DFT results

We ran DFT (r2SCAN) on monoclinic La2Cu3Ga2 (space group C2/m) and found that its energy width ΔE of the hyperbolic window is 0.00 eV and its mean ε2 over 800–2500 nm (interband only, no Drude term) is 42. When Nb6CoAs2 (space group P-62m) is calculated with DFT (r2SCAN) (remark: metallic, and in good metals electrons carry most of the heat), the Pugh ratio (K/G) is 2.47, the longitudinal sound velocity is 5.98 km s⁻¹, the S-wave velocity V_S is 3.07 km s⁻¹, the average elastic wave velocity v_m is 3.43 km s⁻¹, the Θ_D is 401 K and the κ_L,min is 1.0 W/m·K.